trigonal Sr2MnZnO2Se2 in #156 was studied in LDA+U, where its magnetic moment per atom equals 0.62 μB/atom. monoclinic Ba2CdRuO6 in #12 was studied in DFT (r2SCAN), where its magnetic moment per atom equals 0.20 μB/atom. Within DFT (r2SCAN), cubic NbFeRhGa in #216 is found to have a magnetic moment per atom of 0.00 μB/atom. V3Sn in Pm-3n was studied in DFT (r2SCAN), where its magnetic moment per atom equals 0.00 μB/atom.